G0W0 with the Bethe-Salpeter equation (from r²SCAN) gives corundum-type Nb2Mg4O9 a computed optical energy gap from BSE on top of G0W0 of 5.13 eV, a G0W0-BSE energy of the first direct exciton of 5.13 eV and a computed binding energy of the exciton associated with the optical gap of 0.96 eV.